First-principles data

- chalcopyrite CuGaS2: DFT-PBEsol (remark: the highest of several in any direction) ω_LO(Γ) 381 cm-1